Simulation summary

Ir3Rh3Mn2 (space group Pmmm) by r²SCAN => maximum integrated spin magnetization within an atomic sphere 3.56 μ_B
Zn4CuCa (space group Pmma) by r²SCAN => Cu quadrupolar coupling constant CQ (absolute value) 9.71 MHz, maximum copper nuclear quadrupole resonance (NQR) frequency 5.61 MHz
β-Al2Ca3N4 by r²SCAN => one-dimensional rms displacement of Ca atoms at 0 K 0.048 angstrom, one-dimensional rms displacement of Al atoms at 0 K 0.043 angstrom, one-dimensional rms displacement of N atoms at 0 K 0.055 angstrom
RuHfSc4 (110) surface (space group P4/mmm), 9.0 Å thick by r²SCAN => work function 3.43 eV
Na2VCO7P (space group P21) by r²SCAN+U => principal EFG component Vzz at the P site -0.85 ×10²¹ V/m², P quadrupolar asymmetry parameter ηQ 0.34
C12H10Cl2ZnN2O4 (space group P-1), on the lattice of C12H10Cl2HgN2O4 by DSH => calculated band gap 5.94 eV
CsAg5Te3 (space group P42/mnm), Nd on Ag's site, site 4g at 0.18 0.82 0, in the growth that favours it most by r²SCAN+rVV10 with HSE06 band edges (remark: further charges may be stable) => E_f(q = +2, EF = E_VBM) 1.05 eV, E_f(q = +1, EF = E_VBM) 1.53 eV, E_f(q = 0, EF = E_VBM) 2.04 eV
Cu2EuGe2 (space group I4/mmm) by r²SCAN => abs. cross section per particle volume (small sphere in water, 400–700 nm) 19 μm²/μm³, abs. cross section per particle volume (small sphere in water, 700–1350 nm) 9.4 μm²/μm³
Ag2CdSnTe3S (space group Cm) by r²SCAN + SOC (remark: The undoped crystal's own electrons and holes change the coefficient by 10 μV/K or more up to 10¹⁸ per cm³ at 300 K, up to 10¹⁹ at 600 K and up to 10²⁰ at 900 K, and the second set's often at heavier doping and lower temperature too. Those values, of which some even have their sign reversed, hang on the gap, and on giving electrons and holes the same relaxation time. r2SCAN usually makes a gap too narrow. HSE06 gives these bands a gap of 0.57 eV) => undoped σ/τ along the least conducting axis at 300 K 0.019 ×10¹⁸ per Ω m s, undoped σ/τ along the least conducting axis at 600 K 0.32 ×10¹⁸ per Ω m s, undoped σ/τ along the least conducting axis at 900 K 1.1 ×10¹⁸ per Ω m s
LaSrB12 (space group Fm-3m) by r²SCAN => ε2 at 3 eV excluding the intraband (Drude) term 7.1, ε2 at 5 eV excluding the intraband (Drude) term 7.7
vivianite (Fe3(PO4)2·8H2O) by r²SCAN+U+rVV10 => maximum phonon frequency 3592 cm-1, maximum ωLO(Γ) 3592 cm-1, average phonon frequency 982 cm-1, Debye temperature from the mean phonon frequency 1883 K, largest gap in the vibrational density of states (VDOS) 1554 cm-1, phonon zero-point energy EZP 182.5 meV per atom
SnCrAgSe2S2 (space group Imm2) by r²SCAN => average spin moment per Cr atom including induced moments 3 μ_B
GaPt3Ba2 (space group Pmm2) by r²SCAN => CIE L* 71, a* value -2, yellowness (b*) -1, chroma C* 2
VAlO4 (space group C2/m), Va_O defect, 4i Wyckoff site with reduced coordinates (0.14, 0, 0.01) by r²SCAN with HSE06 band edges (remark: further charges may be stable) => N_unpaired (q = +2) 0.00, N_unpaired (q = +1) 1
Be22Tc (space group Fd-3m) by r²SCAN => ε2 at 3 eV excluding the intraband (Drude) term 18, ε2 at 5 eV excluding the intraband (Drude) term 9.8
PdLa2N2 (space group I4/mmm) by r²SCAN => stiffness coefficient c11 200 GPa, stiffness coefficient c12 70.3 GPa, stiffness coefficient c13 65.5 GPa, stiffness coefficient c33 244 GPa, stiffness coefficient c44 34.6 GPa, stiffness coefficient c66 61.5 GPa
GaCr2Se4 (space group Fd-3m) by r²SCAN => spectral reflectance R(λ) at 450 nm 25 %, spectral reflectance R(λ) at 550 nm 29 %, spectral reflectance R(λ) at 633 nm 28 %, spectral reflectance R(λ) at 650 nm 27 %
Al2Cu4Ni (space group Cm) by r²SCAN => cell volume per atom 12.0 Å³ per atom
ZnGeN2 (space group R-3m) by r²SCAN (remark: doubtful) => E_form 0.11 eV atom⁻¹
Sr2NF (space group Fd-3m), O on F's site by r²SCAN with HSE06 band edges (remark: further charges may be stable) => emission linewidth at 300 K for electron capture by the 0 charge state 0.45 eV
Zn2GaO2N (space group Cmc21) by r²SCAN (remark: signs depend on the cell's orientation) => electronic contribution to the electro-optic coefficient r13 0.60 pm/V, electronic contribution to the electro-optic coefficient r33 -1.18 pm/V, electronic contribution to the electro-optic coefficient r23 0.54 pm/V, electronic contribution to the electro-optic coefficient r51 0.58 pm/V, electronic contribution to the electro-optic coefficient r42 0.52 pm/V
Ti8O13 (space group R-3) by r²SCAN+U shifted to the HSE06 gap => ordinary index no at 589 nm (E ⊥ c) 2.81, nc(589 nm) 3.02
Fe2MoB (space group Cmcm) by r²SCAN => principal EFG component Vzz at the Mo site 5.98 ×10²¹ V/m², Mo quadrupolar asymmetry parameter ηQ 0.83, Mo quadrupolar coupling constant CQ (absolute value) 3.18 MHz, maximum molybdenum nuclear quadrupole resonance (NQR) frequency 0.865 MHz, principal EFG component Vzz at the Fe site 1.00 ×10²¹ V/m², Fe quadrupolar asymmetry parameter ηQ 0.78
CuZn5O6 (space group P3m1) by r²SCAN => density of states within about 0.4 eV of the Fermi energy 0.181 states/eV per atom, spin polarisation near the Fermi level -69.95 %, largest local magnetic moment (spin contribution) 0.627 μ_B